Crystal & Symmetry & Functional & Remark & Result \\
\hline
Z phase (TaCrN) & - & LDA & - & conventional cell volume 64.12 Å³; number of atoms in the cell 6; volume per atom 10.69 Å³ \\
Ti$_{2}$HfSn & Cmcm & HSE06 & - & conventional cell volume 303.9 Å³; number of formula units Z 4 \\
B20 RhSn & - & HSE06 & - & conventional cell volume 135.1 Å³; number of atoms in the cell 8 \\
CuInSTe & Cc & r2SCAN & - & conventional cell volume (16 atoms) 406.2 Å³ \\
BaLaPd$_{2}$P$_{2}$ & P$\bar{3}$m1 & HSE06 & - & conventional cell volume (Z = 1) 135.5 Å³; volume per atom 22.59 Å³ \\
SbAlPAs & P3m1 & PET-OMat-S (machine-learned potential) & - & conventional cell volume (4 atoms) 113.6 Å³ \\
Cd$_{2}$SnS$_{2}$Te & P3m1 & PBEsol & - & conventional cell volume (6 atoms) 139.4 Å³ \\
Mn$_{3}$Sn & P6$_{3}$/mmc & PBEsol & - & conventional cell volume 106.0 Å³; number of atoms in the cell 8 \\
ordered InP$_{0.5}$As$_{0.5}$ & I$\bar{4}$2d & LDA & - & conventional cell volume (16 atoms) 413.4 Å³ \\
body-centered tetragonal In & - & r2SCAN & - & conventional cell volume 52.41 Å³; number of atoms in the cell 2 \\
TiNi$_{6}$Sb & P4/mmm & r2SCAN & - & conventional cell volume 95.84 Å³; number of atoms in the cell 8 \\
NaIr$_{2}$P$_{2}$ & I4/mmm & r2SCAN & - & conventional cell volume (10 atoms) 182.7 Å³ \\
KYS$_{2}$ & R$\bar{3}$m & PET-MAD-S 1.6+D3(BJ) (machine-learned potential) & - & conventional cell volume (hexagonal axes) 305.0 Å³; number of formula units Z 3; volume per atom 25.42 Å³ \\
TiPd$_{2}$Zn$_{3}$ & P4mm & r2SCAN & - & conventional cell volume (6 atoms) 87.06 Å³; volume per atom 14.51 Å³ \\
Pb2SSeTe2 & C2/m & SevenNet-0 (machine-learned potential) & - & conventional cell volume 904.6 Å³; number of atoms in the cell 24; volume per atom 37.69 Å³ \\
LaMgNiAl & Amm2 & r2SCAN & - & conventional cell volume 327.4 Å³; number of atoms in the cell 16 \\
BaPbTa2O6 & P4/mmm & r2SCAN+rVV10 & - & conventional cell volume 134.2 Å³; number of formula units Z 1 \\
LaLuO3 & C2/m & PBEsol & - & conventional cell volume 288.0 Å³; number of atoms in the cell 20; volume per atom 14.40 Å³ \\
Ru$_{5}$Ni$_{3}$Ir$_{3}$Co & Imm2 & r2SCAN & - & conventional cell volume (24 atoms) 308.1 Å³; volume per atom 12.84 Å³ \\
petedunnite (CaZnSi2O6) & C2/c & PBEsol & - & conventional cell volume (40 atoms) 443.4 Å³; volume per atom 11.09 Å³ \\
YNi$_{4}$GaAl$_{2}$ & R$\bar{3}$m & LDA & - & conventional cell volume (hexagonal axes) 326.0 Å³; number of formula units Z 3 \\
Co2CrS4 & P-42m & LDA & doubtful: it relaxed to a cell whose proportions differ from the given one's by over 8% & conventional cell volume (7 atoms) 119.1 Å³; volume per atom 17.02 Å³ \\
hcp Zn & - & CHGNet 0.3.0 (machine-learned potential) & - & conventional cell volume (2 atoms) 30.72 Å³; volume per atom 15.36 Å³ \\
Sc4Mn7Al & P-3m1 & PBEsol & - & conventional cell volume (12 atoms) 165.2 Å³ \\
RaAs$_{2}$O$_{6}$ & P$\bar{3}$1m & r2SCAN+rVV10 & - & conventional cell volume 125.1 Å³; number of formula units Z 1 \\
Fe$_{13}$Ir$_{3}$ & Amm2 & r2SCAN & - & conventional cell volume (Z = 2) 397.4 Å³; volume per atom 12.42 Å³ \\
laurionite-type Pb(OH)Br & - & r2SCAN & - & conventional cell volume (Z = 4) 308.5 Å³ \\
PbTi$_{2}$SnO$_{6}$ & P4/mmm & PBE & - & conventional cell volume 123.8 Å³; number of formula units Z 1; volume per atom 12.38 Å³ \\
InPtAu6 & I4/mmm & MS0 & - & conventional cell volume 270.4 Å³; number of atoms in the cell 16; volume per atom 16.90 Å³ \\
W$_{2}$MoGe$_{6}$ & C222 & vdW-DF2 & - & conventional cell volume 306.9 Å³; number of atoms in the cell 18 \\
SnPb5S3Se3 & Cm & PET-OMat-S (machine-learned potential) & - & conventional cell volume 678.0 Å³; number of atoms in the cell 24 \\
SnPtSSe3 & C2/m & rev-vdW-DF2 & - & conventional cell volume 549.5 Å³; number of atoms in the cell 24; volume per atom 22.90 Å³ \\